Formula, Space group, Method, Remark, Result
ZnTe, F-43m, Stillinger-Weber (force field), -, conventional cell volume (Z = 4) 227.1 Å³; volume per atom 28.39 Å³
tetragonal TaTiSi, "I4/mmm, tetragonal", vdW-DF2, -, conventional cell volume 197.8 Å³; number of formula units Z 4
monoclinic ZrPtP2Br2, "Pm, monoclinic", SevenNet-l3i5+D3(BJ) (machine-learned potential), doubtful: it relaxed to a cell whose proportions differ from the given one's by over 8%, conventional cell volume (Z = 1) 129.7 Å³; volume per atom 21.62 Å³
SnS2, I-42d, MS2, -, conventional cell volume 347.4 Å³; number of formula units Z 4
monoclinic Sn2HfGeN4, "Cm, monoclinic", PET-OMat-S (machine-learned potential), -, conventional cell volume 254.0 Å³; number of formula units Z 2
monoclinic Sr2GeO4 (strontium orthogermanate), "P21/m, monoclinic", HSE06, -, conventional cell volume (Z = 2) 223.0 Å³; volume per atom 15.93 Å³
orthorhombic Cr3C, "Immm, orthorhombic", MS1, -, conventional cell volume 80.69 Å³; number of atoms in the cell 8; volume per atom 10.09 Å³
tetragonal Zr4Ir4FeCoNi2Al4, "I-42m, tetragonal", WC, -, conventional cell volume (Z = 2) 475.4 Å³
rhombohedral Ce2SiBr2, "R-3m, rhombohedral", r²SCAN+D4, -, conventional cell volume (hexagonal axes) 491.1 Å³; number of formula units Z 3
hexagonal CsCdPO4 (cesium cadmium orthophosphate), "P63, hexagonal", r2SCAN, -, conventional cell volume (14 atoms) 255.2 Å³; volume per atom 18.23 Å³
antifluorite dipotassium selenide, -, PBEsol, -, conventional cell volume 436.4 Å³; number of atoms in the cell 12
InGa2P2Sb, Cm, vdW-DF-C09, -, conventional cell volume 299.5 Å³; number of formula units Z 2
tetragonal Fe3Ni2, "P4/mmm, tetragonal", EAM (force field), -, conventional cell volume (Z = 2) 114.3 Å³
trigonal TiTa14V3C9, "P3, trigonal", r2SCAN, -, conventional cell volume 359.4 Å³; number of formula units Z 1
monoclinic Ba2BeBiN, "P21/m, monoclinic", r²SCAN+rVV10, -, conventional cell volume 341.0 Å³; number of formula units Z 2
rhombohedral CrBN2, "R-3m, rhombohedral", r2SCAN, -, "conventional cell volume (hexagonal axes, 12 atoms) 118.2 Å³; volume per atom 9.850 Å³"